Computed values

| formula | space group | system | theory | remark | result |
|---|---|---|---|---|---|
| amorphous 96.4ZrO2–3.6Y2O3 (mol%) | - | - | r²SCAN+rVV10 | a learned potential made the glass | density 5.547 g/cc; Young's modulus of elasticity 146 GPa; average cation CN 6.63; average bond length 2.151 Å; formation energy relative to the pure elements -3.68 eV per atom |
| Li2VF5 (lithium vanadium fluoride) | C2/c, #15 | - | HSE06 | - | heat of formation -3.24 eV per atom |
| beta-B2O3 | Cmc21 | O vacancy | r²SCAN, against HSE06's band edges | - | donor level below the CBM 6.97 eV |
| YRhP (yttrium rhodium phosphide) | I4_1md, #109 | - | r2SCAN | - | L* value 78; CIELAB a* -5; CIE 1976 b* coordinate 5; C* (CIELAB color) 7 |
| intermetallic AcCo2Ni3 | Pmma, #51 | - | r2SCAN | - | atomic volume 15.1 Å3/atom |
| intermetallic AgCu8 | I4/mmm, #139 | biaxially strained by +0.8% in the (001) plane | r2SCAN | - | atomic volume 12.2 Å3/atom |
| manganese carbodiimide | P6_3/mmc, #194 | - | r2SCAN | not the ground state | density 3.410 g/cc; avg. NN distance r_NN 1.484 Å; lattice parameter along the a axis 3.345 Å; unit-cell edge length c 9.543 Å; avg. NN distance at the Mn site (6 neighbors) 2.252 Å |
| Sb2AsS2 | C2/m | Fe substituting for Sb (3-fold site), 1 in 12 | vdW-DF-cx | doubtful: the moment doesn't fit the electron count, so bands are partly filled on this k-mesh | total spin magnetic moment of the cell 4.152 μB; largest local magnetic moment (spin contribution) 3.322 μB |
| cubic ZnIn2S4 | Fd-3m | Zn vacancy | r²SCAN with HSE06 band edges | further charges may be stable | E_ZPL (hole capture, initial charge +1) 1.36 eV; d_FC (hole capture, initial charge state +1) 0.75 eV; mean phonon energy E_ph for capture of a hole by the +1 charge state 25 meV; Huang–Rhys factor (lower bound) for hole capture in the +1 charge state 30.6; classical hole capture barrier from the configuration coordinate diagram (initial charge +1) 0.12 eV; peak photon energy emitted if hole capture by the +1 charge state is radiative 0.61 eV |
| Bi4NiS7 (bismuth nickel sulfide) | C2/m, #12 | - | HSE06 | - | calculated minimum direct band gap 1.81 eV |
| TlPbCoCl5 (thallium lead cobalt chloride) | C2/c, #15 | - | r²SCAN+U+rVV10 | - | θ_CW -2.6 K |
| Pb3CrO6 (lead chromium oxide) | Cmc2_1, #36 | - | r²SCAN+rVV10 | - | atomic volume 16.9 Å3/atom |